Calculated properties

compound, space group, method, result
C18H16Br2N4, P21/c, r2SCAN+rVV10, zz component of the Br electric-field-gradient tensor in its principal axis system 72.1 ×10²¹ V/m²; asymmetry parameter of the electric field gradient at Br 0.08; unsigned quadrupole coupling constant (QCC) of Br 538 MHz; highest pure quadrupole resonance frequency of bromine 269 MHz
MnZr2Se4, #12, r²SCAN, zz component of the Mn electric-field-gradient tensor in its principal axis system -3.36 ×10²¹ V/m²; asymmetry parameter of the electric field gradient at Mn 0.41; unsigned quadrupole coupling constant (QCC) of Mn 26.8 MHz; highest pure quadrupole resonance frequency of manganese 7.81 MHz; zz component of the Zr electric-field-gradient tensor in its principal axis system -4.42 ×10²¹ V/m²; asymmetry parameter of the electric field gradient at Zr 0.05
Mg2FeTa2O8, #15, r2SCAN+U, zz component of the Mg electric-field-gradient tensor in its principal axis system 1.54 ×10²¹ V/m²; asymmetry parameter of the electric field gradient at Mg 0.57; unsigned quadrupole coupling constant (QCC) of Mg 7.43 MHz; highest pure quadrupole resonance frequency of magnesium 2.11 MHz; zz component of the Fe electric-field-gradient tensor in its principal axis system 16.1 ×10²¹ V/m²; asymmetry parameter of the electric field gradient at Fe 0.18
C12H19NO7, P21, r2SCAN+rVV10, zz component of the N electric-field-gradient tensor in its principal axis system -8.04 ×10²¹ V/m²; asymmetry parameter of the electric field gradient at N 0.19; unsigned quadrupole coupling constant (QCC) of N 3.97 MHz; highest pure quadrupole resonance frequency of nitrogen 3.17 MHz
Y8SbTe4Se3, #166, r2SCAN+rVV10, zz component of the Sb electric-field-gradient tensor in its principal axis system -0.60 ×10²¹ V/m²; asymmetry parameter of the electric field gradient at Sb 0.00; unsigned quadrupole coupling constant (QCC) of Sb 7.84 MHz; highest pure quadrupole resonance frequency of antimony 2.35 MHz; zz component of the Se electric-field-gradient tensor in its principal axis system 1.24 ×10²¹ V/m²; asymmetry parameter of the electric field gradient at Se 0.60
BaMgSn2, Pnma, r²SCAN, zz component of the Ba electric-field-gradient tensor in its principal axis system 4.15 ×10²¹ V/m²; asymmetry parameter of the electric field gradient at Ba 0.11; unsigned quadrupole coupling constant (QCC) of Ba 23.7 MHz; highest pure quadrupole resonance frequency of barium 11.9 MHz; zz component of the Mg electric-field-gradient tensor in its principal axis system 0.64 ×10²¹ V/m²; asymmetry parameter of the electric field gradient at Mg 0.41
Ti2Al, Pnma, r²SCAN, zz component of the Al electric-field-gradient tensor in its principal axis system 1.71 ×10²¹ V/m²; asymmetry parameter of the electric field gradient at Al 0.96; unsigned quadrupole coupling constant (QCC) of Al 6.06 MHz; highest pure quadrupole resonance frequency of aluminum 1.61 MHz
Fr2NiF5, #123, r2SCAN+U, zz component of the Fr electric-field-gradient tensor in its principal axis system 32.4 ×10²¹ V/m²; asymmetry parameter of the electric field gradient at Fr 0.68; zz component of the Ni electric-field-gradient tensor in its principal axis system -8.35 ×10²¹ V/m²; asymmetry parameter of the electric field gradient at Ni 0.00; unsigned quadrupole coupling constant (QCC) of Ni 32.7 MHz; highest pure quadrupole resonance frequency of nickel 16.4 MHz
SmAlO3, Pnma, r²SCAN, zz component of the Al electric-field-gradient tensor in its principal axis system -0.153 ×10²¹ V/m²; asymmetry parameter of the electric field gradient at Al 0.30; unsigned quadrupole coupling constant (QCC) of Al 0.541 MHz; highest pure quadrupole resonance frequency of aluminum 0.159 MHz
Nb3RhIr2, #123, r²SCAN, zz component of the Rh electric-field-gradient tensor in its principal axis system 4.77 ×10²¹ V/m²; asymmetry parameter of the electric field gradient at Rh 0.00
SrAl, P63/mmc, r2SCAN+rVV10, zz component of the Sr electric-field-gradient tensor in its principal axis system -0.18 ×10²¹ V/m²; asymmetry parameter of the electric field gradient at Sr 0.00; unsigned quadrupole coupling constant (QCC) of Sr 1.35 MHz; highest pure quadrupole resonance frequency of strontium 0.225 MHz
Zr2CoPTe, #194, r²SCAN, zz component of the Zr electric-field-gradient tensor in its principal axis system -0.99 ×10²¹ V/m²; asymmetry parameter of the electric field gradient at Zr 0.00; unsigned quadrupole coupling constant (QCC) of Zr 4.23 MHz; highest pure quadrupole resonance frequency of zirconium 1.27 MHz; zz component of the Co electric-field-gradient tensor in its principal axis system -0.70 ×10²¹ V/m²; asymmetry parameter of the electric field gradient at Co 0.00
Sr2Ni3RhGe4, P-4m2, r²SCAN, zz component of the Sr electric-field-gradient tensor in its principal axis system 0.61 ×10²¹ V/m²; asymmetry parameter of the electric field gradient at Sr 0.77; unsigned quadrupole coupling constant (QCC) of Sr 4.49 MHz; highest pure quadrupole resonance frequency of strontium 0.710 MHz; zz component of the Rh electric-field-gradient tensor in its principal axis system -0.94 ×10²¹ V/m²; asymmetry parameter of the electric field gradient at Rh 0.00
PbTcO4I, #12, r2SCAN+rVV10, zz component of the Pb electric-field-gradient tensor in its principal axis system 20.4 ×10²¹ V/m²; asymmetry parameter of the electric field gradient at Pb 0.82; zz component of the Tc electric-field-gradient tensor in its principal axis system 1.57 ×10²¹ V/m²; asymmetry parameter of the electric field gradient at Tc 0.58; unsigned quadrupole coupling constant (QCC) of Tc 4.91 MHz; highest pure quadrupole resonance frequency of technetium 0.795 MHz
MgAgZn, #187, r²SCAN, zz component of the Mg electric-field-gradient tensor in its principal axis system -0.25 ×10²¹ V/m²; asymmetry parameter of the electric field gradient at Mg 0.00; unsigned quadrupole coupling constant (QCC) of Mg 1.20 MHz; highest pure quadrupole resonance frequency of magnesium 0.359 MHz; zz component of the Ag electric-field-gradient tensor in its principal axis system 3.25 ×10²¹ V/m²; asymmetry parameter of the electric field gradient at Ag 0.00
VAl, #51, r²SCAN, zz component of the V electric-field-gradient tensor in its principal axis system 0.84 ×10²¹ V/m²; asymmetry parameter of the electric field gradient at V 0.32; unsigned quadrupole coupling constant (QCC) of V 1.05 MHz; highest pure quadrupole resonance frequency of vanadium 0.224 MHz; zz component of the Al electric-field-gradient tensor in its principal axis system -1.25 ×10²¹ V/m²; asymmetry parameter of the electric field gradient at Al 0.50